formula & symmetry & case & functional & remark & surface energy per unit area [J/m2] \\
\hline
TlAg$_3$Cu$_4$Al$_8$Te$_{16}$ & I$\bar{4}$, no. 82 & (114)-oriented surface & r2SCAN & - & 0.30 \\
B31 rhodium monogermanide & - & (111)-oriented surface & r2SCAN & - & 1.56 \\
Pt$_2$Pd$_4$In & C2/m, no. 12 & (110)-oriented surface, slab thickness = 10.7 Å & r2SCAN & - & 1.78 \\
zeta′-Ag$_2$Ga & - & (30$\bar{3}$2)-oriented surface & r2SCAN & - & 0.83 \\
Hf3O4(CO4) & I-42m & (111) surface & r2SCAN & - & 0.92 \\
AgCu$_2$Sc$_3$Se$_6$ & C2/m, no. 12 & (201)-oriented surface & r2SCAN & - & 0.44 \\
MoRh$_2$Cu & I4/mmm, no. 139 & (100)-oriented surface, slab thickness = 3.8 Å & PBEsol & - & 2.71 \\
TiRhAs & Pnma, no. 62 & (013)-oriented surface & r2SCAN & - & 1.72 \\
W$_3$Ni$_2$N & P4$_1$32, no. 213 & (211)-oriented surface, nonmagnetic calculation & r2SCAN & - & 3.13 \\
Y$_3$Au$_3$Sb$_4$ & I$\bar{4}$3d, no. 220 & (100)-oriented surface, terminated by a half-occupied layer of Y$_2$Au$_2$, with 2 Sb beneath & r2SCAN & - & 1.04 \\
Rb3Mo10N15 & Amm2 & (100) surface & r2SCAN & - & 0.49 \\
Hf$_2$C & Fd$\bar{3}$m, no. 227 & (311)-oriented surface & r2SCAN & - & 2.52 \\
Sr2SnGe & P21/m & (100) surface, ending in Sn over Sr & r2SCAN & - & 0.77 \\
Er$_2$Mo$_2$C$_3$ & C2/m, no. 12 & (31$\bar{1}$)-oriented surface & r2SCAN & - & 1.69 \\
MnTi4(PO4)6 & R-3 & (01-12) surface, ending in P over 2 O & r2SCAN+U & - & 1.05 \\
UWC$_2$ & Pnma, no. 62 & (001)-oriented surface, slab thickness = 16.5 Å & r2SCAN+SOC & doubtful: it includes the strain energy of another functional's geometry & 3.18 \\
β-BBO (barium borate) & - & (01$\bar{1}$2)-oriented surface & r2SCAN+rVV10 & - & 0.61 \\
W3Al & Pm-3n & (211) surface, ending in W over WAl & r2SCAN & - & 3.17 \\
Ba8Ni6N7 & C2/c & (010) surface, ending in 2 Ba over 2 N & r2SCAN & - & 0.66 \\
Pd$_2$P & Fm$\bar{3}$m, no. 225 & (111)-oriented surface, slab thickness = 13.0 Å & PBEsol & - & 0.91 \\
NbSeS & P$\bar{3}$m1, no. 164 & (0001)-oriented surface & r2SCAN+rVV10 & - & 0.18 \\
Pt$_2$CuSi & Pnma, no. 62 & (110)-oriented surface & r2SCAN & - & 1.38 \\
SrYGa$_4$ & I$\bar{4}$m2, no. 119 & (100)-oriented surface, slab thickness = 4.2 Å & r2SCAN+SOC & doubtful: it includes the strain energy of another functional's geometry & 1.04 \\
SrCuSeF & P4/nmm & (100) surface, 6.0 Å film & r2SCAN & - & 0.69 \\
Cu$_3$AsSe$_3$S & Cm, no. 8 & (010)-oriented surface & r2SCAN & - & 0.31 \\
SrMg5Sn2 & Immm & (103) surface & r2SCAN & - & 0.61 \\
Ho(OH)3 & P63/m & (10-11) surface, ending in half a plane of H over O, half a plane of H and O & r2SCAN & - & 0.51 \\
V$_2$MoAu & P4/mmm, no. 123 & (110)-oriented surface, slab thickness = 6.6 Å & PET-OMat-S (machine-learned potential) & - & 2.04 \\
CsDyCdTe$_3$ & Cmcm, no. 63 & (130)-oriented surface & r2SCAN+rVV10 & - & 0.39 \\
SrSnTe$_2$ & Fd$\bar{3}$m, no. 227 & (110)-oriented surface & r2SCAN & - & 0.33 \\
BeGa2Te4 & I-4 & (100) surface & r2SCAN+rVV10 & - & 0.57 \\
half-Heusler titanium nickel stannide & F$\bar{4}$3m, no. 216 & (100)-oriented surface, nonmagnetic calculation & r2SCAN+rVV10 & - & 2.28 \\